First-principles data

According to r²SCAN, tetragonal intermetallic LaAg4In2 (I4/mmm, tetragonal) has a plasma frequency of 4.30 eV, a rms Fermi velocity of 6.34 ×10⁵ m/s, a resistivity times mean free path of 18.0 ×10⁻¹⁶ Ω m², a lowest plasma frequency of 4.17 eV, a highest plasma frequency of 4.56 eV and a resistivity times mean free path along best axis of 16.2 ×10⁻¹⁶ Ω m².

At the r²SCAN level, monoclinic CIr2La2Si2 (C2/m, monoclinic) shows a plasma frequency of 2.96 eV, a rms Fermi velocity of 3.38 ×10⁵ m/s, a resistivity times mean free path of 21.0 ×10⁻¹⁶ Ω m², a lowest plasma frequency of 2.15 eV, a highest plasma frequency of 3.33 eV and a resistivity times mean free path along best axis of 17.0 ×10⁻¹⁶ Ω m².

At the r²SCAN level, orthorhombic intermetallic LaAu4Ga (Cmcm, orthorhombic) shows a plasma frequency of 4.56 eV, a rms Fermi velocity of 6.31 ×10⁵ m/s, a resistivity times mean free path of 15.9 ×10⁻¹⁶ Ω m², a lowest plasma frequency of 3.44 eV, a highest plasma frequency of 5.43 eV and a resistivity times mean free path along best axis of 11.1 ×10⁻¹⁶ Ω m².

At the r²SCAN level, monoclinic intermetallic Sc3Zn4Sn2 (C2/m, monoclinic) shows a plasma frequency of 3.64 eV, a rms Fermi velocity of 4.58 ×10⁵ m/s, a resistivity times mean free path of 18.1 ×10⁻¹⁶ Ω m², a lowest plasma frequency of 3.21 eV, a highest plasma frequency of 4.08 eV and a resistivity times mean free path along best axis of 15.0 ×10⁻¹⁶ Ω m².